Simulation summary

[r²SCAN] YPt2B2 (C2/c): hull distance = 68 meV/atom, energy of cohesion = 6.40 eV atom⁻¹, density of states at the Fermi level = 0.40 per eV per atom, γ_band = 4.65 mJ/(mol K²), mass density = 11.49 g/cc, ΔH_f (incl. SOC) = -0.819 eV atom⁻¹
[r²SCAN] pyrochlore Lu2Ir2O7: hull distance = 2 meV/atom, energy of cohesion = 6.16 eV atom⁻¹, density of states at the Fermi level = 0.24 per eV per atom, γ_band = 6.2 mJ/(mol K²), mass density = 11.02 g/cc, ΔH_f (incl. SOC) = -2.287 eV atom⁻¹